Simulation summary

r2SCAN+rVV10 predicts that tialite (dialuminium titanium pentaoxide) (remark: with a line 100% as strong at 188 cm⁻¹) has a dominant Raman peak position (120–400 cm⁻¹ window) of 321 cm-1.

DFT (PBEsol) gives SrV2O6 (C2/m) (window: 120 400) a dominant Raman peak position (120–400 cm⁻¹ window) of 144 cm-1, an absolute Raman efficiency of the dominant line in the 120–400 cm⁻¹ window of 957.6 10⁻⁹ per cm and steradian, a combined scattering efficiency of all Raman peaks from 120 to 400 cm⁻¹ (longitudinal optical phonons omitted) of 1868.7 10⁻⁹ per cm and steradian, a contribution of the strongest Raman mode between 120 and 400 cm⁻¹ to the total peak area above 50 cm⁻¹ (without longitudinal optical modes) of 32 % and a maximum zone-center phonon frequency without the nonanalytic correction of 993 cm-1.

DFT (PBEsol) predicts that K2PoF6 (#162) (window: 120 400) has a dominant Raman peak position (120–400 cm⁻¹ window) of 191 cm-1, an absolute Raman efficiency of the dominant line in the 120–400 cm⁻¹ window of 51.8 10⁻⁹ per cm and steradian, a combined scattering efficiency of all Raman peaks from 120 to 400 cm⁻¹ (longitudinal optical phonons omitted) of 65.4 10⁻⁹ per cm and steradian, an integrated intensity of the strongest Raman peak between 120 and 400 cm⁻¹ relative to the whole spectrum of 31 % and a maximum zone-center phonon frequency without the nonanalytic correction of 502 cm-1.

r2SCAN meta-GGA gives AlScBr6 (#5) (window: 120 400) a dominant Raman peak position (120–400 cm⁻¹ window) of 171 cm-1, an absolute Raman efficiency of the dominant line in the 120–400 cm⁻¹ window of 228.2 10⁻⁹ per cm and steradian, a combined scattering efficiency of all Raman peaks from 120 to 400 cm⁻¹ (longitudinal optical phonons omitted) of 379.2 10⁻⁹ per cm and steradian, an integrated intensity of the strongest Raman peak between 120 and 400 cm⁻¹ relative to the whole spectrum of 43 % and a maximum zone-center phonon frequency without the nonanalytic correction of 332 cm-1.